Calculated properties

When Zr4Cu3 in I4/mmm, no. 139 is calculated with MACE-MPA-0 (machine-learned potential), the lowest optical-branch frequency at the BZ center (negative for an imaginary mode) is 70.46 cm-1. We ran DFT (PBEsol) on Co4N in Pm-3m (+1.6% biaxial strain in the (001) plane) and found that its lowest optical-branch frequency at the BZ center (negative for an imaginary mode) is 91.91 cm-1. We ran DFT (PBEsol) on cobalt monoboride in Pnma, no. 62 (+1.6% (001) biaxial strain, out-of-plane dimension fixed) and found that its lowest optical-branch frequency at the BZ center (negative for an imaginary mode) is 187.7 cm-1. When Mg5ZnO6 in R32 (-0.5% biaxial strain in the (0001) plane) is calculated with DFT (PBEsol), the lowest optical-branch frequency at the BZ center (negative for an imaginary mode) is 167.2 cm-1, the directionally averaged lattice thermal conductivity κL at 300 K is 24.50 W/m-K, the κ_lat ⊥ c at 300 K is 18.30 W/m-K, the c-axis component of the lattice thermal conductivity tensor at 300 K is 36.89 W/m-K and the average lattice thermal conductivity of the isotopically pure crystal at 300 K is 25.29 W/m-K.